Computed values

* RaSrGe (Pnma): hybrid DFT (HSE06) calculated min. direct gap 0.36 eV, calculated SOC-corrected band gap 0.38 eV
* In2Te3 (indium(III) telluride) (I4_1md): hybrid DFT (HSE06) calculated min. direct gap 2.04 eV, calculated SOC-corrected band gap 1.66 eV, calculated minimum vertical band gap in the presence of SOC 1.75 eV; vs lab value: In2Te3 (F-43m): smallest direct gap 1.14 eV (298 K); In2Te3 (α, F-43m): band gap 1.12 eV (300 K, electrical)
* BaMgMnTe3 (Cmcm): hybrid DFT (HSE06) calculated min. direct gap 2.20 eV, calculated SOC-corrected band gap 1.85 eV
* C15H18N2O (P-1): hybrid DFT (HSE06) calculated min. direct gap 3.84 eV, calculated SOC-corrected band gap 3.80 eV